## AuCu3-type In₃Sc (#221)
r2SCAN meta-GGA results
superconducting pairing gap: 0.23 meV
superconducting gap spread: 17 %
λL: 39 nm
SC coherence length (ξ): 460 nm
electronic specific heat coefficient γ including electron-phonon enhancement: 8.1 mJ/(K² mol of formula units)
total DOS at the Fermi level (both spins): 0.55 per eV per atom

## Au2InGa2 (P63/mmc)
PBEsol+SOC results
superconducting pairing gap: 0.061 meV
λL: 39 nm
SC coherence length (ξ): 2100 nm
electronic specific heat coefficient γ including electron-phonon enhancement: 6.2 mJ/(K² mol of formula units)
total DOS at the Fermi level (both spins): 0.36 per eV per atom
ωp: 6.1 eV

## intermetallic BaPt₂Al₅ (#71)
r2SCAN meta-GGA results
superconducting pairing gap: 0.31 meV
superconducting gap spread: 100 %
λL: 53 nm
SC coherence length (ξ): 330 nm
electronic specific heat coefficient γ including electron-phonon enhancement: 8.7 mJ/(K² mol of formula units)
total DOS at the Fermi level (both spins): 0.28 per eV per atom

## A15 V₃Sb
r2SCAN meta-GGA results
superconducting pairing gap: 0.19 meV
superconducting gap spread: 66 %
λL: 130 nm
SC coherence length (ξ): 150 nm
electronic specific heat coefficient γ including electron-phonon enhancement: 6.4 mJ/(K² mol of formula units)
total DOS at the Fermi level (both spins): 0.46 per eV per atom

## Sc₅AsS₄ (#71)
r2SCAN meta-GGA results
superconducting pairing gap: 0.54 meV
superconducting gap spread: 71 %
λL: 46 nm
SC coherence length (ξ): 160 nm
electronic specific heat coefficient γ including electron-phonon enhancement: 18 mJ/(K² mol of formula units)
total DOS at the Fermi level (both spins): 0.47 per eV per atom

## Pt7Sb (Fm-3m)
r2SCAN meta-GGA results
superconducting pairing gap: 0.27 meV
superconducting gap spread: 79 %
λL: 68 nm
SC coherence length (ξ): 120 nm
electronic specific heat coefficient γ including electron-phonon enhancement: 42 mJ/(K² mol of formula units)
total DOS at the Fermi level (both spins): 1.31 per eV per atom

## intermetallic La₅Ru₂ (#15)
r2SCAN meta-GGA results
superconducting pairing gap: 0.61 meV
superconducting gap spread: 19 %
λL: 140 nm
SC coherence length (ξ): 41 nm
electronic specific heat coefficient γ including electron-phonon enhancement: 28 mJ/(K² mol of formula units)
total DOS at the Fermi level (both spins): 0.91 per eV per atom

## intermetallic Ag₄Zn₅ (#139)
r2SCAN meta-GGA results
superconducting pairing gap: 0.029 meV
λL: 26 nm
SC coherence length (ξ): 7200 nm
electronic specific heat coefficient γ including electron-phonon enhancement: 7.4 mJ/(K² mol of formula units)
total DOS at the Fermi level (both spins): 0.25 per eV per atom
ωp: 9.0 eV

## intermetallic Li₃Pb (#225)
PBEsol+SOC results
superconducting pairing gap: 0.077 meV
λL: 49 nm
SC coherence length (ξ): 1300 nm
electronic specific heat coefficient γ including electron-phonon enhancement: 4.4 mJ/(K² mol of formula units)
total DOS at the Fermi level (both spins): 0.32 per eV per atom
ωp: 4.8 eV

## intermetallic Y₂Pt₂In (#127)
PBEsol+SOC results
superconducting pairing gap: 0.28 meV
superconducting gap spread: 41 %
λL: 66 nm
SC coherence length (ξ): 190 nm
electronic specific heat coefficient γ including electron-phonon enhancement: 14 mJ/(K² mol of formula units)
total DOS at the Fermi level (both spins): 0.74 per eV per atom

## calcium zirconium nickel arsenide CaZrNi₂As₂ (#194)
r2SCAN meta-GGA results
superconducting pairing gap: 0.032 meV
λL: 69 nm
SC coherence length (ξ): 2100 nm
electronic specific heat coefficient γ including electron-phonon enhancement: 7.4 mJ/(K² mol of formula units)
total DOS at the Fermi level (both spins): 0.37 per eV per atom
ωp: 3.4 eV

## yttrium silicide Y₃Si₅ (#43)
r2SCAN meta-GGA results
superconducting pairing gap: 0.18 meV
superconducting gap spread: 31 %
λL: 94 nm
SC coherence length (ξ): 280 nm
electronic specific heat coefficient γ including electron-phonon enhancement: 11 mJ/(K² mol of formula units)
total DOS at the Fermi level (both spins): 0.41 per eV per atom